Simulation summary

[r2SCAN+rVV10] C14H12N4O3 (space group P-1, #2): formation enthalpy = -0.17 eV atom⁻¹
[hybrid DFT (HSE06)] Hf3ZrCN3 (space group P3m1, #156) (remark: doubtful: it includes the strain energy of another functional's geometry): formation enthalpy = -1.54 eV atom⁻¹
[DFT (r2SCAN)] coulsonite (FeV2O4): formation enthalpy = -2.31 eV atom⁻¹
[optB88-vdW] MoB3 (space group R-3m): formation enthalpy = -0.30 eV atom⁻¹
[r2SCAN+U] La5Ti5O17 (space group Pnnm): formation enthalpy = -3.64 eV atom⁻¹
[DFT (r2SCAN)] CuNbSe2 (copper niobium selenide) (space group P63mc, #186): formation enthalpy = -0.70 eV atom⁻¹
[r2SCAN+rVV10] TlZnInSe3 (thallium zinc indium selenide) (space group P21/m, #11): formation enthalpy = -0.66 eV atom⁻¹
[rSCAN] NaAlS2 (sodium aluminum sulfide) (space group P-3m1, #164): formation enthalpy = -1.39 eV atom⁻¹
[DFT (r2SCAN)] SrCa8Rh2 intermetallic (space group C2/m, #12): formation enthalpy = -0.13 eV atom⁻¹
[DFT (PBEsol)] Ca2PdZn2 intermetallic (space group Immm, #71): formation enthalpy = -0.45 eV atom⁻¹
[DFT (r2SCAN)] Ca5Ga2Sn intermetallic (space group I4/mcm, #140): formation enthalpy = -0.57 eV atom⁻¹
[PET-OMAD-S (machine-learned potential)] InY4Zn2Al intermetallic (space group R-3m, #166): formation enthalpy = -0.43 eV atom⁻¹
[DFT (r2SCAN)] Ta2RuAu (space group I4/mmm): formation enthalpy = -0.20 eV atom⁻¹
[hybrid DFT (HSE06)] HfZr2TiN2 (hafnium zirconium titanium nitride) (space group Pm, #6): formation enthalpy = -1.31 eV atom⁻¹
[PET-OMat-S (machine-learned potential)] TiPt2Se3Te3 (space group P3m1, #156) (remark: doubtful: it includes the strain energy of another functional's geometry): formation enthalpy = -0.54 eV atom⁻¹
[DFT (r2SCAN)] BaY3Ru intermetallic (space group P63/mmc, #194): formation enthalpy = -0.18 eV atom⁻¹